First-principles data

Q: What does r2SCAN give for Ca1 Pt1 Rh1 Si2 (I4̄m2)?
A: The mean atomic volume is 16.8 Å3/atom.

Task: estimate the HSE06 result for L12 Pt3Sn (Pm-3m).
Answer: average DOS within approximately ±0.4 eV of the Fermi level 0.221 states/eV per atom

Q: What does HSE06 give for Br6 Ca1 Cs2 Sr1 (Fm3̄m)?
A: The heat of formation is -2.21 eV per atom.

Task: estimate the r2SCAN result for Au1 Ba2 Mg1 (Amm2).
Answer: EFG Vzz (Mg) 1.11 ×10²¹ V/m², EFG asymmetry parameter η at the Mg site 0.96, Mg quadrupolar coupling constant CQ (absolute value) 5.34 MHz and highest-frequency Mg NQR line 1.42 MHz

Task: estimate the r2SCAN result for Ga11 La5 Ni6 (Cmmm).
Answer: Ga 4s orbital occupancy per atom 1.1, DOS-weighted average of E − EF over occupied Ga 4s states -6.53 eV, Ga 4p orbital occupancy per atom 2.1 and DOS-weighted average of E − EF over occupied Ga 4p states -3.04 eV

Task: estimate the r2SCAN+rVV10 result for the (011) surface of C₁₀H₂₀CaN₂O₈S₂ (P1̄) (O termination above 2 H).
Answer: surface energy σ 0.25 J/m²

Experiment gives AlN (wurtzite, P63mc) a thermal conductivity of 2.85 W/(cm K) (300 K, highest measured value).
Q: What does r2SCAN give for 4H-AlN (P63mc) (temperature: 300)?
A: The c-axis κ_lat at 300 K from first-principles Boltzmann transport (r²SCAN) is 207.30 W m-1 K-1.

Task: estimate the r2SCAN+U result for Fe1 In1 Li2 O14 P4 (P1).
Answer: hole eff. mass (4° from a) 11 m0 and mh* (15° from b*) 49 m0

Task: estimate the r2SCAN result for In2 Pt3 Sn2 (C2/m).
Answer: Re εr at 633 nm wavelength -4.8 and imaginary relative permittivity (2nk) at 633 nm 16

Task: estimate the r2SCAN result for Ga1 In3 Y4 (P4/mmm).
Answer: distance between the nearest yttrium and gallium atoms 3.12 Å and distance between the nearest yttrium and indium atoms 3.24 Å

Task: estimate the strained cells' stresses (r2SCAN+rVV10) result for As1 Cu1 Ga2 Te2 (I4̄m2).
Answer: longitudinal modulus CL as entered in AMSET 106 GPa

Task: estimate the HSEsol result for a (111) thin film of Tl3 Yb1 (approximately 8 Å thick, with Pb on the outermost Tl sites) (remark: doubtful).
Answer: average DOS within approximately ±0.2 eV of the Fermi level 0.550 states/eV per atom

Task: estimate the SCAN+rVV10 result for substitutional Hf on the vanadium site (Hf_V) (6-fold site) in Nb1 V2 (P6₃/mmc) (1 of 24 replaced) (remark: doubtful: it includes the strain energy of another functional's geometry).
Answer: substitution energy 1.02 eV

Q: What does HSE06 give for As1 Cu2 P1 Si2 Ti2 (P4mm)?
A: The elastic constant C33 is 199.2 GPa, the elastic constant C44 is 84.36 GPa, the ν (Hill average) is 0.239, the polycrystalline P-wave velocity is 6.747 km s⁻¹, the shear sound speed (polycrystalline) is 3.950 km s⁻¹ and the ΘD (elastic) is 540.9 K.

Task: estimate the r2SCAN+U result for Ag1 Cr1 F2 O2 (P2₁/m) (calculated at 300 K).
Answer: lattice component of thermal conductivity (κl) 2.1 W m-1 K-1, isotopically pure lattice thermal conductivity 2.1 W m-1 K-1, lattice thermal conductivity including grain-boundary scattering (100 nm grains) 1.9 W m-1 K-1, lattice contribution to the thermal diffusivity 0.76 mm²/s, isochoric volumetric heat capacity 2.71 MJ/(m³ K) and anharmonic linewidth/frequency (heat-capacity-weighted, %) 7.0

Task: estimate the r2SCAN+rVV10 with HSE06 band edges result for Ta(110) on Mg-ended KMgF3(001) (cubic perovskite structure).
Answer: n-type Schottky barrier 3.37 eV